Computed values

At the r2SCANh level, TlBa<sub>24</sub>N<sub>8</sub>F<sub>23</sub> (Cm) shows a volume per atom of 23 Å^3/atom.